Calculated properties

According to r²SCAN, rhombohedral Nb2RuP3 (#155) has a density of 6.93 g/cm³, an energy above competing phases of 117 meV/atom, a cohesive energy of 5.73 eV/atom and a states at Fermi level of 0.34 per eV per atom.
At the phonons alone in PBEsol, at 300 K level, hexagonal CsRb2 (#194) shows a mean free path of electrons at 300 K of 14.3 nm.